First-principles data

cubic Na4H3Cl [Pm-3m] by DFT-PBE → direction-averaged hole mass m_h (harmonic mean) 1.407 m0, Hill shear modulus 16.44 GPa, Young's modulus E in the Hill approximation 39.78 GPa, highest phonon frequency at q = 0 for the cell used in the calculation 655.6 1/cm, enthalpy of mixing ΔH_mix from the Fm-3m end members NaCl and NaH 69.13 meV per atom, Poisson's ratio (Voigt–Reuss–Hill average) 0.210